DFT results

| Compound | Symmetry | Functional | Remark | Result |
|---|---|---|---|---|
| CdGaICl4 | C2/m | r2SCAN+rVV10 | - | field gradient Vzz (Cd) -9.28 ×10²¹ V/m²; field gradient's asymmetry (Cd) 0.30; field gradient Vzz (Ga) -7.30 ×10²¹ V/m²; field gradient's asymmetry (Ga) 0.15; quadrupole coupling size (Ga) 30.2 MHz; highest NQR line (Ga) 15.1 MHz |
| BaTi(PO4)2 | C2/m | r2SCAN | without LO-TO splitting | highest zone-center phonon 1182 cm-1 |
| argyrodite Cu7PS6 | P213 | r2SCAN | - | electron density of states mass 0.63 m_e; effective density of conduction states at 300 K 1.2e+19 per cm³; distance to the next conduction band 0.68 eV; hole mass 5.1 m_e; hole density of states mass 9.9 m_e; effective density of valence states at 300 K 7.8e+20 per cm³ |
| Y2O2(O2) | C2/m | r2SCAN+rVV10 | - | hole self-trapping energy 0.80 eV; depth of the self-trapped hole's level 2.08 eV |